Calculated properties

| crystal | symmetry | theory | n(Zr 4d) per atom summed over filled states | EF-referenced center of mass of the occupied Zr 4d partial DOS [eV] | n(Ti 3d) per atom summed over filled states | EF-referenced center of mass of the occupied Ti 3d partial DOS [eV] | n(Ag 4d) per atom summed over filled states | EF-referenced center of mass of the occupied Ag 4d partial DOS [eV] |
|---|---|---|---|---|---|---|---|---|
| AuAgTiZr | P4mm | DFT (r2SCAN) | 3.2 | -1.91 | 2.9 | -1.20 | 9.7 | -5.23 |